Ca<sub>2</sub>HfO<sub>4</sub> in Pbam, no. 55, V<sub>O</sub> defect | the study of a defect (r2SCAN, against HSE06's band edges) | E<sub>f</sub>(defect) at E<sub>F</sub> = (E<sub>V</sub> + E<sub>C</sub>)/2 for the most favorable chemical potentials -0.64 eV
Sn<sub>2</sub>TeI<sub>2</sub> in R-3m, no. 166, Na<sub>Sn</sub> defect | the study of a defect (r2SCAN+rVV10, against HSE06's band edges) | E<sub>f</sub>(defect) at E<sub>F</sub> = (E<sub>V</sub> + E<sub>C</sub>)/2 for the most favorable chemical potentials -0.10 eV
tetragonal SiS<sub>2</sub> in I-42d, no. 122, Ni<sub>Si</sub> defect | the study of a defect (r2SCAN, against HSE06's band edges) | E<sub>f</sub>(defect) at E<sub>F</sub> = (E<sub>V</sub> + E<sub>C</sub>)/2 for the most favorable chemical potentials 1.43 eV
MgCdSn2As4 in I-4, Ag on Cd's site | the study of a defect (r2SCAN+rVV10, against HSE06's band edges) | E<sub>f</sub>(defect) at E<sub>F</sub> = (E<sub>V</sub> + E<sub>C</sub>)/2 for the most favorable chemical potentials 0.74 eV | defect formation energy E<sub>f</sub> (most stable site, E<sub>F</sub> at mid-gap, growth conditions favoring the defect) 0.74 eV